Computed values

Q: What does r2SCAN+rVV10 with HSE06 band edges give for Cr replacing Pt in Rb2Pt3S4 (#69) (8e site (0.25, 0.25, 0)) (remark: further charges may be stable)?
A: The zero-phonon line for electron capture in charge state +1 is 1.91 eV, the Franck–Condon shift for electron capture at charge +1 is 0.29 eV, the mean phonon energy of the q → q − 1 electron-capture transition with q = +1 is 13 meV, the lower limit on the Huang–Rhys factor for electron capture by a center of charge +1 is 23.0, the classical ΔEb for nonradiative electron capture at charge +1 is 2.22 eV and the luminescence peak if a centre of charge +1 captures an electron radiatively is 1.61 eV.

Task: estimate the r2SCAN with HSE06 band edges result for a native Te interstitial in La2O2Te (#139).
Answer: zero-phonon line for electron capture in charge state +1 2.08 eV, Franck–Condon shift for electron capture at charge +1 0.35 eV, mean phonon energy of the q → q − 1 electron-capture transition with q = +1 21 meV, lower limit on the Huang–Rhys factor for electron capture by a center of charge +1 16.7, classical ΔEb for nonradiative electron capture at charge +1 2.16 eV and luminescence peak if a centre of charge +1 captures an electron radiatively 1.73 eV

Task: estimate the r2SCAN with HSE06 band edges result for Li replacing Mg in MgZn2S3 (#44) (remark: further charges may be stable).
Answer: zero-phonon line for electron capture in charge state 0 3.08 eV, Franck–Condon shift for electron capture at charge 0 0.57 eV, mean phonon energy of the q → q − 1 electron-capture transition with q = 0 31 meV, lower limit on the Huang–Rhys factor for electron capture by a center of charge 0 18.4, classical ΔEb for nonradiative electron capture at charge 0 2.77 eV and luminescence peak if a centre of charge 0 captures an electron radiatively 2.51 eV

Task: estimate the r2SCAN with HSE06 band edges result for N replacing O in stetindite (CeSiO4).
Answer: ZPL energy for hole capture by the -1 charge state 2.00 eV, reorganisation energy λ for hole capture by a centre of charge -1 0.84 eV, mean phonon energy of the q → q + 1 hole-capture transition with q = -1 56 meV, lower-bound estimate of the Huang–Rhys parameter S for hole trapping in charge state -1 15.0, crossing-point barrier for nonradiative multiphonon hole capture by the center in charge state -1 0.40 eV and PL peak position for radiative hole capture by the -1 charge state 1.16 eV

Q: What does r2SCAN with HSE06 band edges give for O on Cl's site in Tm4O4(BO3)Cl (P21/c)?
A: The zero-phonon line for electron capture in charge state 0 is 4.77 eV, the Franck–Condon shift for electron capture at charge 0 is 1.69 eV, the mean phonon energy of the q → q − 1 electron-capture transition with q = 0 is 50 meV, the lower limit on the Huang–Rhys factor for electron capture by a center of charge 0 is 34.0, the classical ΔEb for nonradiative electron capture at charge 0 is 1.40 eV and the luminescence peak if a centre of charge 0 captures an electron radiatively is 3.08 eV.

Task: estimate the r2SCAN with HSE06 band edges result for interstitial O in ZnTa2O6 (P42/mnm).
Answer: ZPL energy for hole capture by the -2 charge state 2.38 eV and crossing-point barrier for nonradiative multiphonon hole capture by the center in charge state -2 0.09 eV

Q: What does r2SCAN with HSE06 band edges give for Sn replacing Bi in RbBiCr4O14 (#14)?
A: The ZPL energy for hole capture by the -1 charge state is 2.81 eV, the reorganisation energy λ for hole capture by a centre of charge -1 is 0.85 eV, the mean phonon energy of the q → q + 1 hole-capture transition with q = -1 is 50 meV, the lower-bound estimate of the Huang–Rhys parameter S for hole trapping in charge state -1 is 17.0 and the PL peak position for radiative hole capture by the -1 charge state is 1.96 eV.

Task: estimate the r2SCAN+rVV10 with HSE06 band edges result for a Bi vacancy in La3Au3Bi4 (#220).
Answer: ZPL energy for hole capture by the 0 charge state 0.48 eV, reorganisation energy λ for hole capture by a centre of charge 0 0.05 eV, PL peak position for radiative hole capture by the 0 charge state 0.43 eV and emission linewidth at 300 K for hole capture by the 0 charge state 0.12 eV

Task: estimate the r2SCAN with HSE06 band edges result for antisite Al on the Ta sublattice in CaAlTaO5 (#15).
Answer: zero-phonon line for electron capture in charge state -1 3.56 eV, Franck–Condon shift for electron capture at charge -1 1.20 eV, mean phonon energy of the q → q − 1 electron-capture transition with q = -1 71 meV, lower limit on the Huang–Rhys factor for electron capture by a center of charge -1 16.9, classical ΔEb for nonradiative electron capture at charge -1 1.15 eV and luminescence peak if a centre of charge -1 captures an electron radiatively 2.36 eV

Q: What does r2SCAN+rVV10 with HSE06 band edges give for Ca replacing Cs in anti-CdCl2-type Cs2O (#166)?
A: The ZPL energy for hole capture by the 0 charge state is 1.69 eV, the reorganisation energy λ for hole capture by a centre of charge 0 is 0.49 eV, the mean phonon energy of the q → q + 1 hole-capture transition with q = 0 is 27 meV, the crossing-point barrier for nonradiative multiphonon hole capture by the center in charge state 0 is 0.74 eV, the PL peak position for radiative hole capture by the 0 charge state is 1.20 eV and the emission linewidth at 300 K for hole capture by the 0 charge state is 0.39 eV.

Q: What does r2SCAN with HSE06 band edges give for Al replacing Be in ZnBeSe2 (#122)?
A: The ZPL energy for hole capture by the -1 charge state is 2.74 eV, the reorganisation energy λ for hole capture by a centre of charge -1 is 1.00 eV, the mean phonon energy of the q → q + 1 hole-capture transition with q = -1 is 26 meV, the lower-bound estimate of the Huang–Rhys parameter S for hole trapping in charge state -1 is 38.0, the crossing-point barrier for nonradiative multiphonon hole capture by the center in charge state -1 is 0.77 eV and the PL peak position for radiative hole capture by the -1 charge state is 1.75 eV.

Task: estimate the r2SCAN with HSE06 band edges result for Al replacing Be in KBePO4 (#33).
Answer: ZPL energy for hole capture by the -1 charge state 5.18 eV, reorganisation energy λ for hole capture by a centre of charge -1 2.82 eV, PL peak position for radiative hole capture by the -1 charge state 2.37 eV and emission linewidth at 300 K for hole capture by the -1 charge state 0.99 eV